DFT results

TiY₂O₅ (#62), temperature: 300 / Boltzmann equation in PET-MAD, on a structure that the potential relaxed and DFT didn't / relative weight of the Wigner coherence term in κ_lat at 300 K (BTE with an ML interatomic potential) 14.53 % / MLIP-BTE ratio of four-phonon to total scattering for heat-conducting modes at T = 300 K 1.8 % / MLIP-BTE mean free path Λ50 at 50% thermal conductivity accumulation at 300 K 15.2 nm / κph(300 K) along a from Boltzmann transport with a machine-learned force field 4.60 W m-1 K-1 / phononic thermal conductivity κph parallel to the crystallographic b axis at 300 K from the BTE with a machine learning potential (MLP) 6.06 W m-1 K-1 / c-axis lattice thermal conductivity at 300 K from the Boltzmann transport equation with a machine-learned potential 4.45 W m-1 K-1
Zn₉K₄Sb₁₄ (#160), temperature: 300 / Boltzmann equation in PET-MAD, on a structure that the potential relaxed and DFT didn't / relative weight of the Wigner coherence term in κ_lat at 300 K (BTE with an ML interatomic potential) 13.00 % / MLIP-BTE ratio of four-phonon to total scattering for heat-conducting modes at T = 300 K 12.0 % / MLIP-BTE mean free path Λ50 at 50% thermal conductivity accumulation at 300 K 42.3 nm / κph(300 K) along a from Boltzmann transport with a machine-learned force field 1.09 W m-1 K-1 / phononic thermal conductivity κph parallel to the crystallographic b axis at 300 K from the BTE with a machine learning potential (MLP) 1.09 W m-1 K-1 / c-axis lattice thermal conductivity at 300 K from the Boltzmann transport equation with a machine-learned potential 1.31 W m-1 K-1
Ti₂CdO₅ (#63), temperature: 300 / Boltzmann equation in PET-MAD, on a structure that the potential relaxed and DFT didn't / relative weight of the Wigner coherence term in κ_lat at 300 K (BTE with an ML interatomic potential) 29.11 % / MLIP-BTE ratio of four-phonon to total scattering for heat-conducting modes at T = 300 K 12.9 % / MLIP-BTE mean free path Λ50 at 50% thermal conductivity accumulation at 300 K 5.0 nm / κph(300 K) along a from Boltzmann transport with a machine-learned force field 3.73 W m-1 K-1 / phononic thermal conductivity κph parallel to the crystallographic b axis at 300 K from the BTE with a machine learning potential (MLP) 2.27 W m-1 K-1 / c-axis lattice thermal conductivity at 300 K from the Boltzmann transport equation with a machine-learned potential 2.52 W m-1 K-1
B20 ruthenium monosilicide, temperature: 300 / Boltzmann equation in PET-MAD, on a structure that the potential relaxed and DFT didn't / relative weight of the Wigner coherence term in κ_lat at 300 K (BTE with an ML interatomic potential) 1.75 % / MLIP-BTE ratio of four-phonon to total scattering for heat-conducting modes at T = 300 K 10.0 % / MLIP-BTE mean free path Λ50 at 50% thermal conductivity accumulation at 300 K 30.0 nm / κph(300 K) along a from Boltzmann transport with a machine-learned force field 8.34 W m-1 K-1 / phononic thermal conductivity κph parallel to the crystallographic b axis at 300 K from the BTE with a machine learning potential (MLP) 8.34 W m-1 K-1 / c-axis lattice thermal conductivity at 300 K from the Boltzmann transport equation with a machine-learned potential 8.34 W m-1 K-1
CrGeAsO₆ (#149), temperature: 300 / Boltzmann equation in PET-OMat, on a structure that the potential relaxed and DFT didn't / relative weight of the Wigner coherence term in κ_lat at 300 K (BTE with an ML interatomic potential) 1.49 % / MLIP-BTE ratio of four-phonon to total scattering for heat-conducting modes at T = 300 K 1.8 % / MLIP-BTE mean free path Λ50 at 50% thermal conductivity accumulation at 300 K 66.8 nm / κph(300 K) along a from Boltzmann transport with a machine-learned force field 21.96 W m-1 K-1 / phononic thermal conductivity κph parallel to the crystallographic b axis at 300 K from the BTE with a machine learning potential (MLP) 21.96 W m-1 K-1 / c-axis lattice thermal conductivity at 300 K from the Boltzmann transport equation with a machine-learned potential 17.57 W m-1 K-1